Simulation summary

## rhodium pentafluoride (RhF5) (space group C2/c, monoclinic)
r2SCAN+rVV10 results
Vzz at the Rh nucleus: -19.7 ×10²¹ V/m²
EFG asymmetry parameter η at the Rh site: 0.04